Simulation summary

PBEsol+DMFT predicts that LaCuSb2O7Cl (P4/mmm, No. 123) has a largest lasting magnetic moment of any d shell in the paramagnetic regime of 0.901 Bohr magnetons, a maximum instantaneous local moment of a d shell of 0.968 Bohr magnetons and a QP mass enhancement of 2.179.
r²SCAN gives Ba2Sn (Fm-3m, No. 225) an E_f of -0.7 eV/atom.
HSE03 gives Tl_Al (7-fold site) in SrZn2Al5 (Immm, No. 71) (1 in 20) a density of states within about 0.4 eV of the Fermi energy of 0.241 states/eV per atom.
HSE06 + SOC predicts that MgZnSn2As4 (I-4, No. 82) has an undoped electrical conductivity over relaxation time along the a axis at 600 K of 0.00039 ×10¹⁸ per Ω m s, an undoped electrical conductivity over relaxation time along the a axis at 900 K of 0.015 ×10¹⁸ per Ω m s, an intrinsic c-axis conductivity normalised by the relaxation time τ at 600 K of 0.00038 ×10¹⁸ per Ω m s and an intrinsic c-axis conductivity normalised by the relaxation time τ at 900 K of 0.014 ×10¹⁸ per Ω m s.